Ga2Al4O9 [C2/c], temperature: 300, carriers: holes, doping: 19 / AMSET in r2SCAN with spin-orbit coupling / AMSET hole drift mobility at T = 300 K: 19 cm2/V·s / p-type Seebeck coefficient S (10¹⁹ cm⁻³, 300 K, AMSET): 407 μV/K / p-type PF_max (AMSET, 300 K): 21.3 μW/(cm K²)
InTiSbO6 [P42nm], temperature: 300, bands: hse06, carriers: holes, doping: 19 / AMSET (r2SCAN's bands fitted to HSE06's, with spin-orbit coupling) / AMSET hole drift mobility at T = 300 K: 21 cm2/V·s / hole drift mobility along the second-best axis at T = 300 K from AMSET: 23 cm2/V·s / POP share of the total hole scattering rate at 300 K (pure crystal): 99 % / intrinsic hole–polar-phonon scattering rate at 300 K: 47.7 per ps / hole mobility at p = 10¹⁹ cm⁻³ and 300 K (AMSET): 21 cm2/V·s / AMSET-predicted p-type electrical conductivity at a carrier density of 10¹⁹ cm⁻³ and T = 300 K: 34 S/cm